{"compound": "CuInP4", "space_group": "F222", "method": "r2SCAN", "unit cell volume (Z = 4) [Å³]": 468.7}
{"compound": "W-Ni-Al compound WNi5Al4", "space_group": "P4/mmm", "method": "PET-OMat-S (machine-learned potential)", "unit cell volume [Å³]": 122.4, "number of atoms in the cell": 10}
{"compound": "Co3Mn2Al2Ni", "space_group": "P-4m2", "method": "PET-OMat-S (machine-learned potential)", "unit cell volume [Å³]": 93.42, "number of formula units Z": 1, "volume per atom [Å³]": 11.68}
{"compound": "TaNb2Bi3", "space_group": "I41md", "method": "PBEsol", "unit cell volume [Å³]": 536.8, "number of atoms in the cell": 24}
{"compound": "Mo6InSi (molybdenum indium silicide)", "space_group": "P4/mmm", "method": "PBEsol", "unit cell volume (8 atoms) [Å³]": 123.1}
{"compound": "inverse spinel nickel ferrite", "space_group": "Imma", "method": "vdW-DF-cx", "unit cell volume [Å³]": 280.6, "number of atoms in the cell": 28}
{"compound": "orthorhombic chromium vanadate", "method": "r2SCAN", "unit cell volume [Å³]": 275.0, "number of formula units Z": 4}
{"compound": "ScAl2N3", "space_group": "Cm", "method": "PET-OMAD-S (machine-learned potential)", "unit cell volume (24 atoms) [Å³]": 279.2}
{"compound": "Zn3P2S8", "space_group": "P-4n2", "method": "vdW-DF3-opt2", "unit cell volume (Z = 2) [Å³]": 546.3, "volume per atom [Å³]": 21.01}
{"compound": "KLaCu2Sb2 (potassium lanthanum copper antimonide)", "space_group": "P-3m1", "method": "r2SCAN", "unit cell volume (6 atoms) [Å³]": 163.1}
{"compound": "cubic Ca3AsN", "method": "PBEsol", "unit cell volume (Z = 1) [Å³]": 104.0}
{"compound": "kotulskite (PdTe)", "space_group": "P63/mmc", "method": "PET-MAD-S 1.6 (machine-learned potential)", "unit cell volume [Å³]": 87.62, "number of formula units Z": 2}
{"compound": "Ga4AlAs2P3", "space_group": "Imm2", "method": "PBEsol", "unit cell volume [Å³]": 422.8, "number of formula units Z": 2}
{"compound": "Mo-Cu compound MoCu", "space_group": "Pm-3m", "method": "PBEsol", "unit cell volume [Å³]": 26.85, "number of atoms in the cell": 2}
{"compound": "trigonal tellurium", "space_group": "P3121", "method": "PET-OMat-S (machine-learned potential)", "unit cell volume [Å³]": 105.5, "number of atoms in the cell": 3}
{"compound": "CsAg2TaS4 (cesium silver tantalum sulfide)", "space_group": "Ama2", "method": "r²SCAN+rVV10", "unit cell volume [Å³]": 900.8, "number of atoms in the cell": 32}